[r2SCAN] CoMn2Po3 [Cmc21, #36]: volume of the unit cell = 680.9 Å³, number of formula units Z = 4
[r2SCAN] PtScP [P-6m2, #187]: volume of the unit cell = 50.88 Å³, number of formula units Z = 1
[r2SCAN] Zr2Sc4YCsN8 [R-3m, #166]: volume of the unit cell (hexagonal axes) = 640.8 Å³, number of atoms in the cell = 48, volume per atom = 13.35 Å³
[r²SCAN+rVV10] BeBaTe2 [I4/mcm, #140]: volume of the unit cell = 467.4 Å³, number of formula units Z = 4
[PET-OMat-S (machine-learned potential)] NiRh4 [I4/mmm, #139]: volume of the unit cell = 134.3 Å³, number of atoms in the cell = 10, volume per atom = 13.43 Å³
[r2SCAN] CoZnLa2O6 [R-3, #148]: volume of the unit cell (hexagonal axes) = 347.1 Å³, number of formula units Z = 3
[r²SCAN-L] Cd3BeTeSe3 [R3m, #160]: volume of the unit cell (hexagonal axes) = 651.6 Å³, number of formula units Z = 3
[r²SCAN+rVV10] ScHfC2 [P63/mmc]: volume of the unit cell = 100.5 Å³, number of atoms in the cell = 8, volume per atom = 12.56 Å³
[r²SCAN+rVV10] full-Heusler AlTaFe2: volume of the unit cell (Z = 4) = 200.3 Å³
[r2SCAN] AlLaF6 [R-3m, #166]: volume of the unit cell (hexagonal axes, Z = 3) = 276.5 Å³
[PET-MAD-S 1.6+D3(BJ) (machine-learned potential)] AlIn3P2AsSb [Pmm2]: volume of the unit cell = 212.2 Å³, number of formula units Z = 1
[LDA] ordered Si0.125Ge0.875 [P3m1, #156]: volume of the unit cell = 177.9 Å³, number of atoms in the cell = 8
[PBE] Al4TaZr [Imma, #74]: volume of the unit cell (24 atoms) = 411.3 Å³
[vdW-DF2] YPt2Sn [Fm-3m]: volume of the unit cell (Z = 4) = 353.7 Å³, volume per atom = 22.11 Å³
[LDA] Nb2Ni3Co [R-3m]: volume of the unit cell (hexagonal axes) = 218.1 Å³, number of formula units Z = 3
[CHGNet 0.3.0 (machine-learned potential)] FeSi-type ruthenium monosilicide: volume of the unit cell = 105.0 Å³, number of atoms in the cell = 8
[MS2] Mn2CaO4 [Pbcm, #57]: volume of the unit cell = 303.8 Å³, number of atoms in the cell = 28
[r2SCAN] Ba2Pt2Al [R-3m]: volume of the unit cell (hexagonal axes, 15 atoms) = 500.2 Å³
[r²SCAN+rVV10] PaCr2Se6 [C2/m, #12]: volume of the unit cell (18 atoms) = 435.6 Å³
[r²SCAN+U] Mo2MnO4 [Fd-3m, #227]: volume of the unit cell = 702.2 Å³, number of formula units Z = 8
[SevenNet-0 (machine-learned potential)] 312 MAX phase Ti3C2Sn: volume of the unit cell (Z = 2) = 161.4 Å³
[r2SCAN] Zn4Cd8Se3S5Te4 [P1, #1]: volume of the unit cell = 651.7 Å³, number of atoms in the cell = 24
[rVV10] ReSnS4 [P-6m2, #187]: volume of the unit cell (6 atoms) = 124.6 Å³
[SevenNet-0 (machine-learned potential)] Li2TeF6 [P-31c, #163]: volume of the unit cell = 228.9 Å³, number of formula units Z = 2, volume per atom = 12.72 Å³